First-principles data

When K2Ge2SiO7 [P2_1] is calculated with DFT-r2SCAN, the conventional cell volume (Z = 2) is 358.3 Å³.
We ran MACE-MPA-0 (machine-learned potential) on GaB2AsSb2 [P3m1] (remark: doubtful: it relaxed to a cell whose proportions differ from the given one's by over 8%) and found that its cell volume is 117.3 Å³, its number of atoms in the cell is 6 and its volume per atom is 19.55 Å³.
We ran DFT-r2SCAN on Mg2Nb2O7 [P-1] and found that its unit cell volume (22 atoms) is 279.4 Å³.
When LiCu2Al [Fm-3m] is calculated with DFT-r2SCAN, the unit cell volume (16 atoms) is 198.4 Å³.
We ran MEAM (force field) on Pt7Ni2 [P-31m] and found that its unit cell volume is 128.1 Å³ and its number of atoms in the cell is 9.
We ran DFT-r2SCAN on TaMnNi2Pt4 [I4/mmm] and found that its conventional cell volume (16 atoms) is 227.0 Å³ and its volume per atom is 14.19 Å³.
When Sr2BiInS5 [Cmc2_1] is calculated with PET-OMat-S+D3(BJ) (machine-learned potential), the unit cell volume is 884.6 Å³, the number of atoms in the cell is 36 and the volume per atom is 24.57 Å³.
When ScInAl2N4 [C2/m] is calculated with PET-OMat-S (machine-learned potential), the conventional cell volume is 165.0 Å³ and the number of formula units Z is 2.
We ran r2SCAN+rVV10 on AcNbO4 [I4_1/a] and found that its conventional cell volume (Z = 4) is 362.6 Å³ and its volume per atom is 15.11 Å³.
When Ba2Rh3Ir [R-3m] is calculated with DFT-r2SCAN, the unit-cell volume (hexagonal axes, Z = 3) is 365.6 Å³.
When YGaH2 [Cmcm] is calculated with r2SCAN+rVV10, the cell volume is 190.1 Å³ and the number of formula units Z is 4.
We ran DFT-r2SCAN on IrPt5ZnAl [P4/mmm] and found that its cell volume (8 atoms) is 117.0 Å³.
When Ga2AlAs2Sb [Cm] is calculated with DFT-PBE, the conventional cell volume is 309.0 Å³ and the number of formula units Z is 2.
When Cr5Ge [P-3m1] is calculated with DFT-r2SCAN, the unit cell volume is 156.8 Å³, the number of formula units Z is 2 and the volume per atom is 13.07 Å³.
We ran DFT-r2SCAN on YAgMg [P-62m] and found that its volume of the conventional unit cell is 211.2 Å³ and its number of atoms in the cell is 9.
We ran r2SCAN+rVV10 on ThTe2I2 [C2/m] and found that its unit cell volume (Z = 4) is 806.8 Å³ and its volume per atom is 40.34 Å³.